Compound & Symmetry & Case & Functional & Result \\
\hline
Cu(NO3)2 & Pmn21 & - & r²SCAN & percent change of axes for 1 percent of volume (a) 0.24; percent change of axes for 1 percent of volume (b) 0.24; percent change of axes for 1 percent of volume (c) 0.52 \\
SnLiAs & No. 166 & - & r2SCAN+rVV10 & nearest neighbours (Li–As) 2.61 Å; nearest neighbours (Sn–As) 2.80 Å \\
GaAgP$_2$S$_6$ & No. 5 & conduction electrons & r2SCAN with spin–orbit coupling & Seebeck coefficient at 300 K (doping 1e+18 per cm³) -377 μV/K; Seebeck coefficient at 300 K (doping 1e+19 per cm³) -190 μV/K; Seebeck coefficient at 300 K (doping 1e+20 per cm³) -61 μV/K; Seebeck coefficient at 300 K (doping 1e+21 per cm³) -53 μV/K \\
Zr$_5$YO$_{12}$ & No. 1 & - & r²SCAN & density 5.77 g/cm³; energy above competing phases 87 meV/atom; cohesive energy 7.29 eV/atom \\
SnZr$_2$Sc & No. 123 & - & r²SCAN & quadrupole coupling size (Zr) 19.7 MHz; highest NQR line (Zr) 5.64 MHz; field gradient Vzz (Sn) -1.25 ×10²¹ V/m²; field gradient's asymmetry (Sn) 0.00 \\
Sn$_2$S$_3$Se & No. 6 & - & HSE & calculated band gap 1.77 eV \\
In4As3P & P-43m & Ce on In's site, in the growth that favours it most & r2SCAN+rVV10 with HSE06 band edges & formation energy with Fermi level at valence band top (charge +1) 2.20 eV; formation energy with Fermi level at valence band top (charge 0) 2.11 eV \\
U$_3$LiO$_8$ & No. 38 & T/K = 300 & r2SCAN+U & lattice thermal conductivity (a) 10 W/(m K); lattice thermal conductivity (b) 3.6 W/(m K); lattice thermal conductivity (c) 4.0 W/(m K) \\
pyrochlore Nb$_2$Sn$_2$O$_7$ & - & - & r²SCAN & volume 13.6 Å³ per atom \\
AlAu$_2$Te$_3$ & No. 9 & - & r2SCAN+rVV10 & field gradient Vzz (Al) -0.70 ×10²¹ V/m²; field gradient's asymmetry (Al) 0.80; quadrupole coupling size (Al) 2.50 MHz; highest NQR line (Al) 0.682 MHz \\
ZnCa$_2$SrSe$_4$ & No. 63 & - & r2SCAN+rVV10 & nearest neighbours (Zn–Se) 2.42 Å; nearest neighbours (Ca–Se) 2.85 Å; nearest neighbours (Sr–Se) 3.16 Å \\
(10$\bar{1}$0) Ru$_4$Zr$_3$Sc surface & No. 166 & 6.6 Å thick & HSE & calculated band gap 0.00 eV \\
PdNiCo$_3$Fe$_5$ & No. 8 & - & GGA-PBEsol & formation energy 0.05 eV per atom \\
Bi$_2$HoO$_4$Br & No. 123 & - & r2SCAN with spin–orbit coupling & undoped conductivity over relaxation time (a, 900 K) 0.00034 ×10¹⁸ per Ω m s; undoped conductivity over relaxation time (c, 900 K) 0.00020 ×10¹⁸ per Ω m s \\
GaCd$_2$AgO$_4$ & No. 121 & T/K = 300 & r²SCAN & lattice thermal conductivity (a) 1.3 W/(m K); lattice thermal conductivity (b) 1.3 W/(m K); lattice thermal conductivity (c) 1.1 W/(m K) \\
SrFeSnP$_3$O$_{12}$ & No. 148 & - & r2SCAN+U & largest spin moment within a sphere 4.08 μB \\
BeCd$_2$HgTe$_4$ & No. 25 & carriers: holes & PBEsol, with the gap widened to HSE06's & electronic permittivity with the gap widened to HSE06's 8.3; static permittivity with the gap widened to HSE06's 12.1 \\
Al2Tl2SSe3 & P3m1 & - & HSE & formation energy -0.79 eV per atom \\
Fe$_2$MnSiGe & No. 6 & - & r2SCAN+rVV10 & magnetic moment 1.47 μB per atom \\
Ca$_4$Te$_3$I$_2$ & No. 12 & - & r2SCAN+rVV10 shifted to the HSE06 gap & refractive index at 589 nm (at 50° from c) 2.30; refractive index at 589 nm (at 21° from a) 2.36; refractive index at 589 nm (along b) 2.38 \\
FeNi$_2$SbO$_6$ & No. 146 & - & Boltzmann equation in r2SCAN & share of the lattice thermal conductivity that is tunnelling between modes at 300 K by the Boltzmann equation in r2SCAN 1.89 %; mean width of the phonons, as a share of their frequency, at 300 K by the Boltzmann equation in r2SCAN 1.43 % \\
Ni$_8$TiY$_3$ & No. 160 & - & r²SCAN & unscreened plasma energy of free electrons 2.45 eV; least unscreened plasma energy over polarisations 2.16 eV; lowest plasmon 9.68 eV; plasmonic quality −ε1/ε2 at 633 nm 0.46; sunlight absorbed by an opaque piece 35 %; daylight through a 10 nm film 22 % \\
Ga$_2$Cu$_2$SeS$_3$ & No. 5 & V$_\text{Se}$ center & r2SCAN with HSE06 band edges & zero phonon line (hole capture at charge -1) 1.52 eV; relaxation energy (hole capture at charge -1) 0.47 eV; mean phonon energy (hole capture at charge -1) 12 meV; classical barrier to nonradiative capture (hole capture at charge -1) 0.59 eV; emission peak if radiative (hole capture at charge -1) 1.05 eV; emission width at 300 K (hole capture at charge -1) 0.37 eV \\
Cr$_2$LaBaO$_8$ & No. 5 & - & r2SCAN+U & states at the Fermi level 0.52 per eV per atom \\
Ru$_2$Mo$_2$CN & No. 6 & - & PET-OMat-S (machine-learned potential) & volume 11.6 Å³ per atom \\
SnSr$_2$SbP & No. 11 & conduction electrons & HSE06 with spin–orbit coupling & Seebeck coefficient at 900 K (doping 1e+18 per cm³) -453 μV/K; Seebeck coefficient at 900 K (doping 1e+19 per cm³) -311 μV/K; Seebeck coefficient at 900 K (doping 1e+20 per cm³) -163 μV/K; Seebeck coefficient at 900 K (doping 1e+21 per cm³) -97 μV/K \\
Cs3YTh2Se6 & C2/m & - & r2SCAN+rVV10 & field gradient Vzz (Y) 0.38 ×10²¹ V/m²; field gradient's asymmetry (Y) 0.12; field gradient Vzz (Th) 6.25 ×10²¹ V/m²; field gradient's asymmetry (Th) 0.00; quadrupole coupling size (Th) 470 MHz; highest NQR line (Th) 141 MHz \\
SeOF$_2$ & No. 29 & - & r2SCAN+rVV10 & electron density of states mass 1.4 m_e; effective density of conduction states at 300 K 4.2e+19 per cm³; distance to the next conduction band 0.14 eV; hole mass 2.0 m_e; hole density of states mass 2.3 m_e; effective density of valence states at 300 K 9e+19 per cm³ \\
(001) VNbB surface & No. 139 & 19.5 Å thick & PET-OMat-S (machine-learned potential) & surface energy 2.47 J/m² \\
SnGa$_2$Pd$_2$Sc & No. 164 & - & r²SCAN & states at the Fermi level per eV per atom of its element (Sc 3d) 0.73; states at the Fermi level per eV per atom of its element (Pd 4d) 0.24; states at the Fermi level per eV per atom of its element (Ga 4s) 0.072; states at the Fermi level per eV per atom of its element (Ga 4p) 0.41; states at the Fermi level per eV per atom of its element (Sn 5s) 0.10; states at the Fermi level per eV per atom of its element (Sn 5p) 0.24 \\
CsInAl₂I₈ & #148 & - & r2SCAN+rVV10 & formation energy -0.93 eV per atom \\
Pd$_2$RbCsO$_4$ & No. 38 & - & r²SCAN & magnetisation 0.13 T; spin polarisation at Fermi level -100 % \\